r²SCAN+rVV10 predicts that C$_{12}$H$_{24}$MnN$_{10}$O$_{10}$ (space group P$\bar{1}$) has a V$_{zz}$ at the Mn nucleus of 2.54 ×10²¹ V/m², a η$_Q$(Mn) of 0.88, a magnitude of the Mn quadrupole coupling constant of 20.2 MHz and a frequency of the uppermost Mn NQR line of 5.46 MHz.
r²SCAN gives SrMgSn(PO$_4$)$_2$ (space group P$\bar{1}$) a V$_{zz}$ at the Sr nucleus of 8.61 ×10²¹ V/m², a η$_Q$(Sr) of 0.81, a magnitude of the Sr quadrupole coupling constant of 63.5 MHz, a frequency of the uppermost Sr NQR line of 10.0 MHz, a V$_{zz}$ at the Mg nucleus of 2.17 ×10²¹ V/m² and a η$_Q$(Mg) of 0.61.
r²SCAN+U predicts that CuMg(SeO$_4$)$_2$ (space group P2$_1$/c) has a V$_{zz}$ at the Cu nucleus of -17.0 ×10²¹ V/m², a η$_Q$(Cu) of 0.12, a magnitude of the Cu quadrupole coupling constant of 90.5 MHz, a frequency of the uppermost Cu NQR line of 45.4 MHz, a V$_{zz}$ at the Mg nucleus of -1.13 ×10²¹ V/m² and a η$_Q$(Mg) of 0.67.
r²SCAN gives Y$_3$MgAl$_2$ (space group P$\bar{3}$m1) a V$_{zz}$ at the Mg nucleus of -0.06 ×10²¹ V/m², a η$_Q$(Mg) of 0.00, a magnitude of the Mg quadrupole coupling constant of 0.292 MHz and a frequency of the uppermost Mg NQR line of 0.088 MHz.
r²SCAN+U predicts that Na$_2$CoFeF$_8$ (space group Cmmm) has a V$_{zz}$ at the Na nucleus of -0.60 ×10²¹ V/m², a η$_Q$(Na) of 0.21, a magnitude of the Na quadrupole coupling constant of 1.51 MHz, a frequency of the uppermost Na NQR line of 0.762 MHz, a V$_{zz}$ at the Co nucleus of 12.2 ×10²¹ V/m² and a η$_Q$(Co) of 0.18.
r²SCAN+rVV10 predicts that C11H13N5O4S (space group P-1) has a V$_{zz}$ at the S nucleus of 6.79 ×10²¹ V/m², a η$_Q$(S) of 0.52, a magnitude of the S quadrupole coupling constant of 11.4 MHz and a frequency of the uppermost S NQR line of 5.95 MHz.
r²SCAN gives Gd3Ni6Al2 (space group Im-3m) a V$_{zz}$ at the Gd nucleus of 16.2 ×10²¹ V/m², a η$_Q$(Gd) of 0.00, a magnitude of the Gd quadrupole coupling constant of 497 MHz, a frequency of the uppermost Gd NQR line of 248 MHz, a V$_{zz}$ at the Ni nucleus of -2.70 ×10²¹ V/m² and a η$_Q$(Ni) of 0.39.
r²SCAN predicts that MnRhSi (space group P$\bar{6}$2m) has a V$_{zz}$ at the Mn nucleus of -2.16 ×10²¹ V/m², a η$_Q$(Mn) of 0.35, a magnitude of the Mn quadrupole coupling constant of 17.2 MHz, a frequency of the uppermost Mn NQR line of 5.04 MHz, a V$_{zz}$ at the Rh nucleus of -1.40 ×10²¹ V/m² and a η$_Q$(Rh) of 0.77.